DFT results

* wolframite-type GaTaO<sub>4</sub> (P2/c): r2SCAN meta-GGA average ion-clamped dielectric constant 4.60, orientationally averaged static dielectric constant ε(0) 20.2, average polar phonon energy 82 meV, average phonon energy ⟨ħω⟩ 49 meV
* Na<sub>3</sub>LaNd<sub>2</sub>Te<sub>6</sub> (C2/m): r2SCAN meta-GGA average ion-clamped dielectric constant 6.70, orientationally averaged static dielectric constant ε(0) 14.8, average polar phonon energy 21 meV, average phonon energy ⟨ħω⟩ 13 meV
* ordered Hg<sub>0.5</sub>Cd<sub>0.5</sub>S (R3m): r2SCAN+rVV10 and r2SCAN average ion-clamped dielectric constant 7.61